Calculated properties

r²SCAN+rVV10 predicts that AlTe [P6̄m2] has a C11 of 76.7 GPa, a C12 of 21.1 GPa, a C13 of 8.7 GPa, a C33 of 27.6 GPa and a C44 of 8.3 GPa.

r²SCAN gives CaCoGe₂ [Cmcm] a width of the photon-energy range with hyperbolic dispersion of 0.00 eV and a mean imaginary part of the interband dielectric function from 800 to 2500 nm of 28.

r²SCAN+U+rVV10 gives MnGa₂I₆Cl₂ [C2/m] a hole mass along an axis tilted 19° from [101̄] of 1.8 m0, a m*_h,b of 2.5 m0 and a hole mass along an axis tilted 19° from [101] of 8.8 m0.

PBEsol predicts that ordered Cd₀.₅Hg₀.₅S [P4/mmm] (3/3 superlattice) has an atomic volume of 20.1 Å³ per atom.

HSE06 gives MgBe₃Te₄ [P4̄3m] a calculated smallest direct band-gap energy E_g,dir of 2.85 eV.

HSE06 gives delafossite PtCoO₂ an atomic volume of 10.1 Å³ per atom.

r²SCAN+U predicts that BaLa4Cu4FeO13 [P4/m] has an rms thermal displacement of Fe atoms parallel to c at 298 K of 0.054 Å, an rms displacement of Fe perpendicular to c at 298 K of 0.064 Å, an rms thermal displacement of O atoms parallel to c at 298 K of 0.088 Å and an rms displacement of O perpendicular to c at 298 K of 0.095 Å.

r²SCAN gives Gd₂NF₃ [C2/m] a Curie-Weiss temperature θ_CW of -11 K.

r²SCAN+rVV10 gives TlCdTeCl [P3m1] a m_e* of 0.23 m0.

r²SCAN predicts that Mn3NiAs4 [P2/m] has a calculated density of 6.71 g/cc.

HSE06+D3 gives GaAlS3 [Cmc21] (-2.25% biaxial strain in the (010) plane) a distance from Al to its farthest first-shell neighbor of 2.465 Å and an out-of-plane strain normal to (010) of 1.460 %.

r²SCAN predicts that FeIr₆Ga [P4/mmm] has a CIE 1976 lightness of 88, an a* (CIELAB colour) of -1, a b* of 1 and a chroma C* of 2.

r²SCAN+U shifted to the HSE06 gap gives CrVO₃ [P1̄] a calculated excess of the optical onset over the energy gap of 0.01 eV, an optical absorption edge at 10 μm⁻¹ (direct transitions only) of 3.12 eV, a coefficient of direct absorption for 589 nm light of 0.00 per μm and an ideal PCE at 0.5 μm absorber thickness (direct transitions only) of 9.9 %.

r²SCAN+rVV10 predicts that RaCaAs₂ [P6̄m2] has a density of states at the Fermi energy including spin-orbit interaction of 0.019 per eV per atom.

rVV10 gives beta-NaFeO₂ a spin magnetic moment of Fe of 3.20 μB. As measured, it has an ordered moment of 4.2 μB (β, for Fe, 290 K).

r²SCAN gives BiInO₂ [P6₃/mmc] an interband contribution to ε_2 at 0.5 eV of 0.00, an interband contribution to ε_2 at 0.75 eV of 0.01, an interband contribution to ε_2 at 1 eV of 0.19, an interband contribution to ε_2 at 1.25 eV of 0.42, an interband contribution to ε_2 at 1.5 eV of 0.47 and an interband contribution to ε_2 at 2 eV of 1.6.